DFT (PBEsol) run on intermetallic Sc3Pd2Zn7 (space group C2/m, no. 12), substitutional cadmium impurity at the palladium site (Cd_Pd), 1 in 6 finished: average DOS within approximately ±0.4 eV of the Fermi level = 0.731 states/eV per atom
Boltzmann equation in PET-MAD, on a structure that the potential relaxed and DFT didn't run on BrIZr (space group Pnnm, no. 58), temperature: 300 finished: average κ_L at 300 K (MLIP, BTE) = 9.21 W m⁻¹ K⁻¹, phonon thermal conductivity in the direction of highest conductivity at 300 K from Boltzmann transport calculations with an ML potential = 14.57 W m⁻¹ K⁻¹, smallest principal value of the MLIP-based BTE lattice thermal conductivity tensor at 300 K = 0.42 W m⁻¹ K⁻¹, lattice thermal conductivity anisotropy ratio κ_max/κ_min at 300 K (BTE, machine-learned potential) = 34.59, direction-averaged LTC in the isotopically pure limit at 300 K (MLP-based phonon BTE) = 9.29 W m⁻¹ K⁻¹, mean relative phonon linewidth at 300 K (BTE, machine-learning potential) = 0.73 %
r2SCAN meta-GGA run on lanthanum iridium boride (LaIr2B2) (space group Fddd, no. 70) finished: absorptive part of the interband relative permittivity at 0.5 eV = 42, absorptive part of the interband relative permittivity at 0.75 eV = 21, absorptive part of the interband relative permittivity at 1 eV = 15, absorptive part of the interband relative permittivity at 1.25 eV = 10, absorptive part of the interband relative permittivity at 1.5 eV = 9.0, absorptive part of the interband relative permittivity at 2 eV = 9.2
r2SCAN meta-GGA run on intermetallic HoCu4Ag(111) surface (space group F-43m, no. 216) (remark: on the Ho side of (111), nearest to Cu) finished: r2SCAN final-state (FS) energy of H2 split into neighbouring adsorbates = -0.93 eV
HSE06 hybrid DFT run on non-crystalline Al3NO3, substitutional carbon impurity at the oxygen site (C_O), mean over sites (remark: this method failed its lab check in oxides; a learned potential made the glass) finished: U_eff (q = +1) = 0.26 eV, U_eff (q = 0) = 0.51 eV, U_eff (q = -1) = 0.32 eV
r2SCAN meta-GGA run on BaC6 (space group P63/mmc) finished: reflectivity at 450 nm = 44 %, reflectivity at 550 nm = 55 %, reflectivity at 633 nm = 61 %, reflectivity at 650 nm = 61 %
r2SCAN meta-GGA run on intermetallic Ta5Mo (space group Cmmm, no. 65), at 12 GPa finished: a-axis length = 4.571 Å, lattice parameter b = 13.71 Å, c = 3.209 Å, D_calc = 16.52 g cm⁻³, average distance from each atom to its closest neighbor = 2.759 Å, distance from molybdenum to the closest atom in its first coordination shell = 2.723 Å
r2SCAN meta-GGA run on intermetallic Au14InSn (space group P4/mmm, no. 123) finished: maximum ρλ over the transport axes = 11.4 ×10⁻¹⁶ Ω m²
r²SCAN+U run on murdochite-type MnNi6O8, at 300 K finished: phonon frequency below which 50% of the heat is carried = 65 cm-1, phonon frequency below which 90% of the heat is carried = 179 cm-1
r2SCAN meta-GGA run on intermetallic LaZnAl (space group Ima2, no. 46) finished: V_zz at the La nucleus = 10.8 ×10²¹ V/m², La quadrupolar asymmetry parameter η_Q = 0.38, absolute value of the nuclear quadrupole coupling constant of lanthanum = 53.6 MHz, maximum lanthanum nuclear quadrupole resonance (NQR) frequency = 11.3 MHz, V_zz at the Zn nucleus = 2.24 ×10²¹ V/m², Zn quadrupolar asymmetry parameter η_Q = 0.62
GW (G₀W₀@r²SCAN) run on BaSrZn2O2Se2 (space group P3m1) finished: calculated energy band gap = 3.63 eV
HSE06 hybrid DFT run on diamond cubic Si, carbon–sodium defect pair (C_Si–Na_i) (remark: the host may rearrange around C_Si–Na_i(0); the host may rearrange around C_Si–Na_i(-1)) finished: metastable (0/-) level relative to the valence band maximum = 0.72 eV, metastable (0/-) level's depth below the conduction band minimum = 0.43 eV
DFT (PBEsol) run on K4Pd2SO5 (space group Cm) finished: E_f = -0.85 eV atom⁻¹
r²SCAN+SOC run on Fe2Ni5 (space group C2/c) finished: net spin magnetization = 1.45 T
r2SCAN meta-GGA run on nickel platinum silicide (Ni3PtSi2) (space group P4mm, no. 99) finished: maximum ρλ over the transport axes = 32.7 ×10⁻¹⁶ Ω m²
r2SCAN meta-GGA run on potassium sodium platinum oxide (KNaPtO2) (space group P2_1/m, no. 11) finished: net magnetization = 0.00 Bohr magnetons per atom